Simulation summary

- tetragonal SrZrO3 (I4/mcm), point defect v_{O}, site 4a at 0 0 0.25: r2SCAN with HSE06 band edges (remark: further charges may be stable; The perfect crystal gains by a distortion that a defect or a carrier set off in another calculation, so it is probably unstable at 0 K, and these numbers are for the undistorted form) unpaired-electron count n_unp at a net charge of +2 0.00, unpaired-electron count n_unp at a net charge of +1 1, unpaired-electron count n_unp at a net charge of 0 0.00
- Dy2 O3 (Ia-3), point defect F_{O}: r2SCAN with HSE06 band edges (remark: further charges may be stable) unpaired-electron count n_unp at a net charge of +1 0.00, unpaired-electron count n_unp at a net charge of 0 1
- sillimanite (Al2SiO5) (Pnma), Al vacancy, site 4a at 0 0 0: r2SCAN with HSE06 band edges unpaired-electron count n_unp at a net charge of -2 1, unpaired-electron count n_unp at a net charge of -3 0.00
- Cu6 Nb1 Se8 Ta1 (F-43m), point defect Ni_{Nb}: r2SCAN with HSE06 band edges unpaired-electron count n_unp at a net charge of +1 0.00, unpaired-electron count n_unp at a net charge of 0 1, unpaired-electron count n_unp at a net charge of -1 2, unpaired-electron count n_unp at a net charge of -2 3
- P2 S7 (P21/c), point defect Br_{S}, site 4e at 0.45 0.1 0.62: r2SCAN+rVV10 with HSE06 band edges unpaired-electron count n_unp at a net charge of +1 0.00, unpaired-electron count n_unp at a net charge of 0 1, unpaired-electron count n_unp at a net charge of -1 0.00
- Ca5 S6 Sr1 (C2/m), point defect v_{Ca}, site 4g at 0 0.33 0: r2SCAN with HSE06 band edges unpaired-electron count n_unp at a net charge of +2 0.00, unpaired-electron count n_unp at a net charge of -1 1, unpaired-electron count n_unp at a net charge of -2 0.00
- diopside (CaMgSi2O6) (C2/c), point defect v_{Si}: r2SCAN with HSE06 band edges unpaired-electron count n_unp at a net charge of +2 0.00, unpaired-electron count n_unp at a net charge of +1 1, unpaired-electron count n_unp at a net charge of 0 2, unpaired-electron count n_unp at a net charge of -1 1, unpaired-electron count n_unp at a net charge of -2 0.00, unpaired-electron count n_unp at a net charge of -3 1
- ordered BeTe0.5Se0.5 (I-42d), point defect Li_{Be}: r2SCAN with HSE06 band edges (remark: further charges may be stable) unpaired-electron count n_unp at a net charge of 0 1, unpaired-electron count n_unp at a net charge of -1 0.00
- skutterudite IrAs3, point defect S_{As}: r2SCAN with HSE06 band edges unpaired-electron count n_unp at a net charge of 0 1, unpaired-electron count n_unp at a net charge of -1 0.00
- double perovskite Ca3WO6, point defect Cl_{O}, site 4e at 0.26 0.73 0.43: r2SCAN with HSE06 band edges (remark: further charges may be stable) unpaired-electron count n_unp at a net charge of +1 0.00, unpaired-electron count n_unp at a net charge of 0 1
- Ag2 Ge1 Mg1 S4 (I-4), point defect Li_{Mg}: r2SCAN with HSE06 band edges (remark: further charges may be stable) unpaired-electron count n_unp at a net charge of 0 1, unpaired-electron count n_unp at a net charge of -1 0.00
- delafossite LaCuO2, point defect v_{Cu}: r2SCAN with HSE06 band edges (remark: further charges may be stable) unpaired-electron count n_unp at a net charge of 0 1, unpaired-electron count n_unp at a net charge of -1 0.00
- Na2MgSi5O12 (P2/c), Si on Mg's site: r2SCAN with HSE06 band edges (remark: further charges may be stable) unpaired-electron count n_unp at a net charge of +2 0.00, unpaired-electron count n_unp at a net charge of +1 1, unpaired-electron count n_unp at a net charge of 0 0.00
- hexagonal Ga2S3 (P61), point defect Si_{Ga}, site 6a at 0.02 0.36 0.66: r2SCAN with HSE06 band edges unpaired-electron count n_unp at a net charge of +1 0.00, unpaired-electron count n_unp at a net charge of 0 1, unpaired-electron count n_unp at a net charge of -1 0.00
- M-type YTaO4, point defect v_{Y}: r2SCAN with HSE06 band edges unpaired-electron count n_unp at a net charge of -2 1, unpaired-electron count n_unp at a net charge of -3 0.00
- ordered Ga0.5Al0.5N (Pmc21), point defect N_{Al}: r2SCAN with HSE06 band edges unpaired-electron count n_unp at a net charge of +2 0.00, unpaired-electron count n_unp at a net charge of +1 1, unpaired-electron count n_unp at a net charge of 0 0.00, unpaired-electron count n_unp at a net charge of -1 1, unpaired-electron count n_unp at a net charge of -2 0.00